With PET-OMAD-S (machine-learned potential), we obtain for trigonal HgSiNAs (space group P3m1) a unit-cell volume (4 atoms) of 73.72 Å³.
With PET-OMAD-S (machine-learned potential), we obtain for Ge2N2O (space group Cmc21) a volume of the unit cell of 276.5 Å³ and a number of atoms in the cell of 20.
Calculations on hexagonal Ga$_{16}$Y$_{7}$Sb (space group P6/mmm) with DFT (r2SCAN) yield a unit cell volume of 503.8 Å³ and a number of atoms in the cell of 24.
With hybrid DFT (HSE06), we obtain for orthorhombic Be$_{3}$SO$_{2}$ (space group Cmc2$_{1}$) a unit cell volume (24 atoms) of 214.4 Å³.
With HISS, we obtain for MgZnHg4Se4Te2 (space group Cm) a cell volume (24 atoms) of 699.3 Å³ and a volume per atom of 29.14 Å³.
With rev-vdW-DF2, we obtain for rhombohedral BiSnSbTe$_{4}$ (space group R3m) a unit cell volume (hexagonal axes) of 700.3 Å³ and a number of atoms in the cell of 21.
With hybrid DFT (HSE06), we obtain for monoclinic SnCdAg$_{2}$SeS$_{3}$ (space group Pc) a volume of the conventional unit cell (16 atoms) of 411.8 Å³.
Calculations on Y2Pd12Sn7 (space group P-3) with DFT (r2SCAN) yield a conventional cell volume of 400.7 Å³, a number of atoms in the cell of 21 and a volume per atom of 19.08 Å³.
Calculations on cubic AcHO (space group F$\bar{4}$3m) with DFT (r2SCAN) yield a conventional cell volume (12 atoms) of 205.7 Å³.
With PET-OMat-S (machine-learned potential), we obtain for tetragonal NiCs$_{2}$O$_{2}$ (space group I4/mmm) a unit-cell volume of 272.4 Å³ and a number of atoms in the cell of 10.
With DFT (r2SCAN), we obtain for monoclinic LaSrH$_{5}$ (space group Cc) a unit cell volume of 367.9 Å³, a number of atoms in the cell of 28 and a volume per atom of 13.14 Å³.
With DFT (r2SCAN), we obtain for tetragonal Al$_{3}$W (space group I4/mmm) a unit cell volume of 119.2 Å³ and a number of formula units Z of 2.